First-principles data

rock-salt HfC in Fm-3m by WC => unit cell volume (Z = 4) 98.54 Å³
trigonal Nb<sub>2</sub>TiC<sub>3</sub> in P-3m1 by DFT (r2SCAN) => volume of the conventional unit cell (Z = 1) 65.38 Å³
monoclinic niobium disulfide in C2/m by rev-vdW-DF2 => unit cell volume (6 atoms) 113.5 Å³
tetragonal AlGa<sub>2</sub>AgGd in I-4m2 by hybrid DFT (HSE06) => volume of the unit cell 193.9 Å³, number of formula units Z 2